Computed values

Calculations on cubic boron antimonide (gap: HSE06, wavelength: 193, period: 100, width: 30, height: 150) with Meep, on r2SCAN with the gap of HSE06 yield a wire-grid polarizer extinction ratio at 193 nm of 25.1 dB and a wire-grid polarizer transmittance at 193 nm of 40 %.
With Meep, on r2SCAN, we obtain for TaSn2 [Fddd] a wire-grid polarizer extinction ratio at 193 nm of 17.9 dB and a wire-grid polarizer transmittance at 193 nm of 38 %.
With Meep, on r2SCAN with the gap of G0W0@r2SCAN, we obtain for alpha-LiFeO2-type lithium indate (gap: G0W0, wavelength: 193, period: 100, width: 30, height: 150) a wire-grid polarizer extinction ratio at 193 nm of 11.4 dB and a wire-grid polarizer transmittance at 193 nm of 52 %.
Calculations on Tb3Sb5O12 [I-43m] with Meep, on r2SCAN with the gap of HSE06 yield a wire-grid polarizer extinction ratio at 193 nm of 30.1 dB and a wire-grid polarizer transmittance at 193 nm of 30 %.